First-principles data

## Hf3Zr3IrSb2 [No. 189]
DFT-r2SCAN results
formation energy relative to the convex hull: 0.0 meV per atom
cohesive energy per atom: 6.15 eV atom⁻¹
electronic density of states at the Fermi level N(EF): 0.60 per eV per atom
bare linear specific-heat coefficient γb: 12.69 mJ/(mol K²)
mass density: 10.68 g/cc
formation energy per atom including spin-orbit coupling: -0.776 eV atom⁻¹

## V4Rh4Pd5 [No. 87]
DFT-r2SCAN results
formation energy relative to the convex hull: 93 meV per atom
cohesive energy per atom: 4.96 eV atom⁻¹
electronic density of states at the Fermi level N(EF): 0.77 per eV per atom
bare linear specific-heat coefficient γb: 23.5 mJ/(mol K²)
mass density: 10.42 g/cc

## Sc2NiIrGa4 [Amm2]
DFT-r2SCAN results
formation energy relative to the convex hull: 16 meV per atom
cohesive energy per atom: 4.64 eV atom⁻¹
electronic density of states at the Fermi level N(EF): 0.50 per eV per atom
bare linear specific-heat coefficient γb: 9.44 mJ/(mol K²)
mass density: 8.01 g/cc
formation energy per atom including spin-orbit coupling: -0.736 eV atom⁻¹

## Ba2MgAg4Ge3 [P-4m2]
DFT-r2SCAN results
formation energy relative to the convex hull: 120 meV per atom
cohesive energy per atom: 3.20 eV atom⁻¹
electronic density of states at the Fermi level N(EF): 0.39 per eV per atom
bare linear specific-heat coefficient γb: 9.2 mJ/(mol K²)
mass density: 6.67 g/cc

## ZrMnAs [No. 62]
DFT-r2SCAN results
formation energy relative to the convex hull: 21 meV per atom
cohesive energy per atom: 4.80 eV atom⁻¹
electronic density of states at the Fermi level N(EF): 0.60 per eV per atom
bare linear specific-heat coefficient γb: 4.23 mJ/(mol K²)
mass density: 7.39 g/cc

## AgSn2GeAs4 [No. 121]
r2SCAN+rVV10 results
formation energy relative to the convex hull: 101 meV per atom
cohesive energy per atom: 3.27 eV atom⁻¹
electronic density of states at the Fermi level N(EF): 0.28 per eV per atom
bare linear specific-heat coefficient γb: 5.20 mJ/(mol K²)
mass density: 5.54 g/cc
formation energy per atom including spin-orbit coupling: 0.033 eV atom⁻¹

## AgIn2Bi [No. 160]
r2SCAN+rVV10 results
formation energy relative to the convex hull: 105 meV per atom
cohesive energy per atom: 2.70 eV atom⁻¹
electronic density of states at the Fermi level N(EF): 0.32 per eV per atom
bare linear specific-heat coefficient γb: 3.04 mJ/(mol K²)
mass density: 8.57 g/cc
formation energy per atom including spin-orbit coupling: 0.056 eV atom⁻¹

## Pd2RuTe6 [No. 58]
r2SCAN+rVV10 results
formation energy relative to the convex hull: 79 meV per atom
cohesive energy per atom: 3.69 eV atom⁻¹
electronic density of states at the Fermi level N(EF): 0.36 per eV per atom
bare linear specific-heat coefficient γb: 7.65 mJ/(mol K²)
mass density: 8.20 g/cc
formation energy per atom including spin-orbit coupling: -0.285 eV atom⁻¹

## Sr3Th2PaP6 [C2/m]
r2SCAN+rVV10 results
formation energy relative to the convex hull: 9 meV per atom
cohesive energy per atom: 5.45 eV atom⁻¹
electronic density of states at the Fermi level N(EF): 0.41 per eV per atom
bare linear specific-heat coefficient γb: 11.5 mJ/(mol K²)
mass density: 5.95 g/cc
formation energy per atom including spin-orbit coupling: -1.565 eV atom⁻¹

## LaCu9Zn3 [No. 12]
DFT-r2SCAN results
formation energy relative to the convex hull: 52 meV per atom
cohesive energy per atom: 3.43 eV atom⁻¹
electronic density of states at the Fermi level N(EF): 0.44 per eV per atom
bare linear specific-heat coefficient γb: 13.5 mJ/(mol K²)
mass density: 8.32 g/cc

## CaLaNiPd [No. 38]
DFT-r2SCAN results
formation energy relative to the convex hull: 48 meV per atom
cohesive energy per atom: 4.16 eV atom⁻¹
electronic density of states at the Fermi level N(EF): 0.56 per eV per atom
bare linear specific-heat coefficient γb: 5.24 mJ/(mol K²)
mass density: 6.14 g/cc

## La6PdIn2 [No. 189]
DFT-r2SCAN results
formation energy relative to the convex hull: 26 meV per atom
cohesive energy per atom: 4.11 eV atom⁻¹
electronic density of states at the Fermi level N(EF): 0.94 per eV per atom
bare linear specific-heat coefficient γb: 19.89 mJ/(mol K²)
mass density: 6.65 g/cc

## CaMo6Te6 [No. 174]
r2SCAN+rVV10 results
formation energy relative to the convex hull: 1 meV per atom
cohesive energy per atom: 4.59 eV atom⁻¹
electronic density of states at the Fermi level N(EF): 0.15 per eV per atom
bare linear specific-heat coefficient γb: 4.5 mJ/(mol K²)
mass density: 6.96 g/cc
formation energy per atom including spin-orbit coupling: -0.483 eV atom⁻¹

## Mo5SiP2 [No. 71]
DFT-r2SCAN results
formation energy relative to the convex hull: 117 meV per atom
cohesive energy per atom: 5.35 eV atom⁻¹
electronic density of states at the Fermi level N(EF): 0.59 per eV per atom
bare linear specific-heat coefficient γb: 11.12 mJ/(mol K²)
mass density: 8.06 g/cc

## YNi4Zn [No. 65]
DFT-r2SCAN results
formation energy relative to the convex hull: 0.0 meV per atom
cohesive energy per atom: 4.39 eV atom⁻¹
electronic density of states at the Fermi level N(EF): 0.68 per eV per atom
bare linear specific-heat coefficient γb: 9.54 mJ/(mol K²)
mass density: 7.86 g/cc

## MnSnSe4 [No. 10]
r2SCAN+rVV10 results
formation energy relative to the convex hull: 44 meV per atom
cohesive energy per atom: 3.48 eV atom⁻¹
electronic density of states at the Fermi level N(EF): 0.11 per eV per atom
bare linear specific-heat coefficient γb: 1.56 mJ/(mol K²)
mass density: 5.62 g/cc
formation energy per atom including spin-orbit coupling: -0.518 eV atom⁻¹